Y4Ag3Ga (R-3m) by r²SCAN => calculated band gap 0.00 eV